Simulation summary

At the r2SCAN+SOC level, C6H12MnN8O2 (space group C2/c) shows a magnetocrystalline anisotropy constant of 0.0036 MJ/m³ and a magnetic anisotropy energy (MAE) of 0.0062 meV per magnetic atom. According to r2SCAN+SOC, Fe13Ni3 (space group Amm2) has a magnetocrystalline anisotropy constant of 0.095 MJ/m³, a magnetic anisotropy energy (MAE) of 0.0069 meV per magnetic atom and a μ₀M_spin of 2.40 T. At the r2SCAN+SOC level, MgIn2CrF6 (space group I4/mmm) shows a magnetocrystalline anisotropy constant of -0.45 MJ/m³, a magnetic anisotropy energy (MAE) of -0.40 meV per magnetic atom and a μ₀M_spin of 0.33 T. According to r2SCAN+SOC, C10H8Cl2MnN2 (space group Pban) has a magnetocrystalline anisotropy constant of 0.055 MJ/m³ and a magnetic anisotropy energy (MAE) of 0.086 meV per magnetic atom. At the r2SCAN+SOC level, MgMnF4 (space group P21/c) shows a magnetocrystalline anisotropy constant of 0.070 MJ/m³ and a magnetic anisotropy energy (MAE) of 0.031 meV per magnetic atom. At the r2SCAN+SOC level, Mg2MnF6 (space group P-31m) shows a magnetocrystalline anisotropy constant of -0.15 MJ/m³ and a magnetic anisotropy energy (MAE) of -0.094 meV per magnetic atom. According to r2SCAN+SOC, Mn2AsTe2 (space group R-3m) has a magnetocrystalline anisotropy constant of 0.24 MJ/m³, a magnetic anisotropy energy (MAE) of 0.086 meV per magnetic atom, an anisotropy field of 0.82 T, a hardness parameter κ of 0.75, a theoretical maximum energy product of 107 kJ/m³ and a μ₀M_spin of 0.73 T. At the r2SCAN+SOC level, Y2CrZnAs2O2 (space group P-4m2) shows a magnetocrystalline anisotropy constant of -0.26 MJ/m³, a magnetic anisotropy energy (MAE) of -0.23 meV per magnetic atom and a μ₀M_spin of 0.34 T. According to r2SCAN+SOC, CsMnInBr4 (space group P21/m) has a magnetocrystalline anisotropy constant of 0.036 MJ/m³ and a magnetic anisotropy energy (MAE) of 0.055 meV per magnetic atom. According to r2SCAN+SOC, CaCrO3 (space group P-1) has a magnetocrystalline anisotropy constant of 0.15 MJ/m³, a magnetic anisotropy energy (MAE) of 0.054 meV per magnetic atom, an anisotropy field of 0.93 T, a hardness parameter κ of 1.08, a theoretical maximum energy product of 32 kJ/m³ and a μ₀M_spin of 0.40 T. At the r2SCAN+SOC level, NbCrB3 (space group Cmcm) shows a magnetocrystalline anisotropy constant of 0.038 MJ/m³ and a magnetic anisotropy energy (MAE) of 0.011 meV per magnetic atom. According to r2SCAN+SOC, Co3Ga (space group P63/mmc) has a magnetocrystalline anisotropy constant of 2.58 MJ/m³, a magnetic anisotropy energy (MAE) of 0.24 meV per magnetic atom, an anisotropy field of 5.2 T, a hardness parameter κ of 1.44, a theoretical maximum energy product of 311 kJ/m³ and a μ₀M_spin of 1.25 T.